K2Mg2AsP [P4mm], oxygen on the phosphorus site; r2SCAN+rVV10 with HSE06 band edges; emission width at 300 K (hole capture at charge 0) 0.31 eV
CaAg4F6 [P1]; r2SCAN with spin–orbit coupling (remark: The undoped crystal's own electrons and holes change the coefficient by 10 μV/K or more up to 10¹⁸ per cm³ at 600 K and up to 10¹⁹ at 900 K, and the second set's often at heavier doping and lower temperature too. Those values, of which some even have their sign reversed, hang on the gap, and on giving electrons and holes the same relaxation time. r2SCAN usually makes a gap too narrow. HSE06 gives these bands a gap of 2.35 eV; The holes are so heavy that they may hop rather than move in bands, which the calculation assumes); undoped Seebeck coefficient (best conducting, 600 K) -826 μV/K; undoped Seebeck coefficient (best conducting, 900 K) -576 μV/K; undoped Seebeck coefficient (second, 600 K) -781 μV/K; undoped Seebeck coefficient (second, 900 K) -539 μV/K; undoped Seebeck coefficient (third, 600 K) -839 μV/K; undoped Seebeck coefficient (third, 900 K) -572 μV/K
Sr2LaOsO6 [P21/c]; r²SCAN; energy above hull 6 meV/atom; cohesive energy 5.92 eV/atom; density 6.74 g/cm³; formation energy with spin-orbit coupling -2.657 eV/atom
Ti2Ag [I4/mmm], T = 300 K; r²SCAN; median speed (heat carriers along the best direction) 2.1 km/s; median lifetime (heat carriers along the best direction) 5.0 ps